With r²SCAN+rVV10, we obtain for KAgBeCl4 in P21/m, monoclinic an electron mass (at 9° from the normal to the ab plane) of 0.58 m_e and an electron mass (across that direction) of 0.47 m_e.

Calculations on TiGeRuO6 in Cmm2, orthorhombic with DFT (r2SCAN) yield a volume of 10.1 Å³ per atom.